When tetragonal Zn2La2AsSbO2 (P4mm) is calculated with GAM, the unit cell volume is 172.3 Å³ and the number of formula units Z is 1.
We ran r2SCAN meta-GGA on Cu8Sn (I4/mmm) and found that its unit cell volume (Z = 2) is 226.6 Å³.
When orthorhombic Pb3CaO2Po2 (Imma) is calculated with PET-MAD-S 1.6 (machine-learned potential), the volume of the conventional unit cell is 876.5 Å³ and the number of atoms in the cell is 32.
We ran DFT (PBE) on ferroelectric NaNO2 and found that its volume of the unit cell is 111.9 Å³ and its number of formula units Z is 2.
When orthorhombic CoZrH3 (Cmcm) is calculated with r2SCAN meta-GGA, the conventional cell volume (20 atoms) is 159.8 Å³.
We ran r2SCAN+rVV10 on triclinic C4H3BrO4 (P-1) and found that its unit-cell volume is 548.2 Å³ and its number of formula units Z is 4.
We ran GFN1-xTB (tight binding) on tetragonal Al3Ga2P5 (I-4m2) and found that its unit cell volume is 436.6 Å³ and its number of atoms in the cell is 20.
We ran PET-OMat-S (machine-learned potential) on tetragonal Sn8TlAlZn6Ba4 (I-42m) and found that its cell volume V is 1100 Å³ and its number of formula units Z is 2.
We ran r2SCAN+rVV10 on tetragonal CoNa2S2 (P42/nmc) and found that its unit cell volume is 201.9 Å³, its number of formula units Z is 2 and its volume per atom is 20.19 Å³.
When W (Im-3m) is calculated with revTPSS, the cell volume (2 atoms) is 31.65 Å³.
When InNb4O5F (P4/mmm) is calculated with r2SCAN meta-GGA, the cell volume is 147.6 Å³, the number of atoms in the cell is 11 and the volume per atom is 13.42 Å³.
When Ti8CN3 (P2/m) is calculated with DFT (PBEsol), the cell volume is 146.8 Å³ and the number of formula units Z is 1.
When Hg3CdS4 (I-42m) is calculated with r2SCAN+rVV10, the unit cell volume is 407.2 Å³ and the number of atoms in the cell is 16.
We ran DFT (PBEsol) on rhombohedral ZnNiLaGe (R3m) and found that its unit-cell volume (hexagonal axes) is 229.5 Å³, its number of formula units Z is 3 and its volume per atom is 19.12 Å³.
When Pb5Bi4SnGeTe13 (P1) is calculated with r2SCAN meta-GGA, the conventional cell volume is 856.6 Å³ and the number of atoms in the cell is 24.
We ran PET-MAD-S 1.6 (machine-learned potential) on CaF2 (Fm-3m) and found that its volume of the unit cell is 162.0 Å³ and its number of atoms in the cell is 12.
When monoclinic Cd2AgCuBa2S5 (Cm) is calculated with HISS, the cell volume is 526.6 Å³ and the number of formula units Z is 2.
We ran r2SCAN meta-GGA on orthorhombic Rb2SbF5 (Cmcm) and found that its unit-cell volume (Z = 4) is 596.7 Å³.
When orthorhombic Al2CuIr (Cmme) is calculated with r2SCAN+D3(BJ), the unit cell volume is 209.3 Å³ and the number of atoms in the cell is 16.
We ran r2SCAN meta-GGA on tetragonal Be2SiO4 (P-42m) and found that its conventional cell volume (Z = 1) is 58.38 Å³.
When rhombohedral SnAu2Ag3 (R32) is calculated with r2SCAN meta-GGA, the volume of the conventional unit cell (hexagonal axes) is 329.2 Å³, the number of atoms in the cell is 18 and the volume per atom is 18.29 Å³.
We ran r2SCAN+rVV10 on CaMoO3 (Pbcm) and found that its cell volume V (40 atoms) is 472.4 Å³.
When tetragonal CoLaGe (P4/nmm) is calculated with DFT (PBEsol), the conventional cell volume (Z = 2) is 118.9 Å³.
We ran DFT (PBE) on rhombohedral InAl3CdMgS8 (R3m) and found that its unit cell volume (hexagonal axes) is 859.9 Å³ and its number of formula units Z is 3.